Crystal & Space group & Functional & Remark & Total spin moment [μB/formula unit] \\
\hline
KAlTeSe & Fmmm & r2SCAN+rVV10 & - & 0.00 \\
α-HC(NH$_{2}$)$_{2}$SnI$_{3}$ & Amm2 & DFT-r2SCAN & - & 0.00 \\
B2 Li2 O6 Ti1 & R-3 & DFT-HSE06 & - & 0.00 \\
YAlO$_{3}$ perovskite & - & DFT-HSE06 & - & 0.00 \\
Co3 Ni3 Pd2 & P3m1 & DFT-r2SCAN & another spin order may be lower & 8.42 \\
Co3 Si1 Ti2 & R-3m & DFT-r2SCAN & - & 0.00 \\
Be1 Os2 Pt1 & P4mm & DFT-r2SCAN & - & 0.00 \\
Co2 Ni1 P2 Rh1 & P-62m & DFT-r2SCAN & another spin order may be lower & 1.53 \\
Be1 Co2 Re1 Ti2 & P4/mmm & DFT-PBEsol & - & 0.00 \\
Sb1 Sc4 Te3 & I4/mmm & DFT-r2SCAN & - & 0.00 \\
Bi1 La4 Sb2 & I-42d & r2SCAN+rVV10 & - & 1.46 \\
cubic perovskite RbCaH$_{3}$ & - & DFT-r2SCAN & - & 0.00 \\
C1 S2 & I-42d & DFT-HSE06 & - & 0.00 \\
Ga2 H7 Na1 & R-3c & DFT-r2SCAN & - & 0.00 \\
C3 Ti4 & C2/m & DFT-r2SCAN & - & 0.00 \\
Ba1 Bi2 Na4 & R3m & r2SCAN+rVV10 & - & 0.00 \\
K1 O4 Re1 & I4$_{1}$/amd & DFT-r2SCAN & - & 0.00 \\
Cs2 Hg2 Sb4 Sn1 Zn1 & Pmn2$_{1}$ & DFT-HSE06 & - & 0.00 \\
Ni2 Te6 V1 & C2/m & r2SCAN+D3(BJ) & another spin order may be lower & 1.91 \\
BaMg2Ag9 & I41/amd & DFT-r2SCAN & - & 0.00 \\
B4 Be4 Nb3 V1 & P-6m2 & DFT-r2SCAN & - & 0.00 \\
B1 Hf4 N3 & C2/m & DFT-r2SCAN & - & 0.00 \\
half-Heusler TaRhSn & - & DFT-r2SCAN & - & 0.00 \\
C$_{30}$H$_{15}$IN$_{9}$ & P1 & DFT (LDA) & - & 0.00 \\
Li1 Mg1 Rh3 Zn1 & P-6 & DFT-PBE & - & 0.00 \\
Ac2 As2 Cd1 P2 & P2$_{1}$ & DFT-r2SCAN & - & 0.00 \\
N4 Ru2 Ti1 Zr1 & Pmmm & AM05 & - & 0.00 \\
O4 S1 Ti1 & P2$_{1}$/c & DFT-r2SCAN & - & 0.00 \\
LiBeBO3 & C222 & DFT-r2SCAN & - & 0.00 \\
O12 Se1 Tm6 & R-3 & DFT-HSE06 & 4f moments left out & 0.00 \\
Ge3 Ir2 & P6$_{3}$/mmc & DFT-r2SCAN & - & 0.00 \\
HoIr3B & Pm-3m & DFT-PBE & 4f moments left out & 0.00 \\